Calculated properties

PBEsol + SOC gives Ni2AuGe4 (space group R-3m) a superconducting gap of 0.025 meV, a London penetration depth of 41 nm, a coherence length of 4500 nm, a Sommerfeld coefficient with phonon enhancement of 7.9 mJ/(K² mol of formula units), a states of both spins at Fermi level of 0.35 per eV per atom and a plasma energy of 5.7 eV.
r2SCAN predicts that SrRu2B2 (strontium ruthenium boride) (space group I4/mmm) has a superconducting gap of 0.026 meV, a London penetration depth of 93 nm, a coherence length of 1800 nm, a Sommerfeld coefficient with phonon enhancement of 6.9 mJ/(K² mol of formula units), a states of both spins at Fermi level of 0.43 per eV per atom and a plasma energy of 2.5 eV.
r2SCAN predicts that Ti4AlCN2 (space group P63/mmc) has a superconducting gap of 0.25 meV, a gap spread of 66 %, a London penetration depth of 110 nm, a coherence length of 130 nm, a Sommerfeld coefficient with phonon enhancement of 11 mJ/(K² mol of formula units) and a states of both spins at Fermi level of 0.41 per eV per atom.
r2SCAN gives niobium gallium carbide MAX phase (space group P63/mmc) a superconducting gap of 0.11 meV, a London penetration depth of 52 nm, a coherence length of 690 nm, a Sommerfeld coefficient with phonon enhancement of 6.0 mJ/(K² mol of formula units), a states of both spins at Fermi level of 0.45 per eV per atom and a plasma energy of 4.6 eV.
PBEsol + SOC gives Ca3Ir4Si4 (calcium iridium silicide) (space group I-43m) a superconducting gap of 0.38 meV, a gap spread of 26 %, a London penetration depth of 130 nm, a coherence length of 71 nm, a Sommerfeld coefficient with phonon enhancement of 27 mJ/(K² mol of formula units) and a states of both spins at Fermi level of 0.66 per eV per atom.
r2SCAN gives Y2AgS (yttrium silver sulfide) (space group Cmcm) a superconducting gap of 0.026 meV, a London penetration depth of 68 nm, a coherence length of 2600 nm, a Sommerfeld coefficient with phonon enhancement of 6.7 mJ/(K² mol of formula units), a states of both spins at Fermi level of 0.51 per eV per atom and a plasma energy of 3.4 eV.
r2SCAN predicts that CrB-type HfAl has a superconducting gap of 0.065 meV, a London penetration depth of 49 nm, a coherence length of 1300 nm, a Sommerfeld coefficient with phonon enhancement of 3.5 mJ/(K² mol of formula units), a states of both spins at Fermi level of 0.51 per eV per atom and a plasma energy of 4.8 eV.
PBEsol + SOC gives B19 MoIr (space group Pmma) a superconducting gap of 0.14 meV, a gap spread of 72 %, a London penetration depth of 37 nm, a coherence length of 610 nm, a Sommerfeld coefficient with phonon enhancement of 4.6 mJ/(K² mol of formula units) and a states of both spins at Fermi level of 0.67 per eV per atom.
r2SCAN gives ScNiC2 (scandium nickel carbide) (space group P4/nmm) a superconducting gap of 0.29 meV, a gap spread of 87 %, a London penetration depth of 62 nm, a coherence length of 170 nm, a Sommerfeld coefficient with phonon enhancement of 6.6 mJ/(K² mol of formula units) and a states of both spins at Fermi level of 0.47 per eV per atom.
PBEsol + SOC predicts that Nb6AlTe (niobium aluminum telluride) (space group Pm-3) has a superconducting gap of 3.9 meV, a gap spread of 36 %, a London penetration depth of 110 nm, a coherence length of 4.1 nm, a Sommerfeld coefficient with phonon enhancement of 72 mJ/(K² mol of formula units) and a states of both spins at Fermi level of 1.62 per eV per atom.
r2SCAN gives LaPd2Al3 (space group P6/mmm) a superconducting gap of 0.080 meV, a London penetration depth of 42 nm, a coherence length of 1300 nm, a Sommerfeld coefficient with phonon enhancement of 8.8 mJ/(K² mol of formula units), a states of both spins at Fermi level of 0.43 per eV per atom and a plasma energy of 5.6 eV.
PBEsol + SOC predicts that Zr5Sb3As (space group P63/mcm) has a superconducting gap of 0.31 meV, a gap spread of 43 %, a London penetration depth of 81 nm, a coherence length of 140 nm, a Sommerfeld coefficient with phonon enhancement of 22 mJ/(K² mol of formula units) and a states of both spins at Fermi level of 0.65 per eV per atom.